Computed values

With HSE06 + SOC, we obtain for the InAs/In0.125Ga0.875As0.125Sb0.875 heterojunction grown on GaSb(001) a band offset CBM(second layer) − CBM(first layer) of 0.684 eV, a band offset VBM(first layer) − VBM(second layer) of -0.543 eV, a calculated band gap E_g of the first layer of 0.263 eV and a calculated band gap E_g of the second layer of 0.404 eV.